First-principles data

V2SiO7 (space group C2) was studied in DFT (PBE), where its cell volume equals 1136 Å³, its number of formula units Z equals 4 and its volume per atom equals 28.40 Å³.